DFT results

- RuAl3 (P42/mnm): TM volume of the conventional unit cell 272.9 Å³, number of formula units Z 4